Calculated properties

Within r2SCAN meta-GGA, BaCuF6Na in P312 is found to have an atomic volume of 15.8 A^3/atom.
AgGaPt2 in Fmmm was studied in PET-OMat-S (machine-learned potential), where its atomic volume equals 15.8 A^3/atom.
Within r2SCAN+rVV10, AuBiInNi3 in P3m1 is found to have an atomic volume of 15.3 A^3/atom.
Ta3W5 in Im-3m was studied in r2SCAN meta-GGA, where its atomic volume equals 16.5 A^3/atom.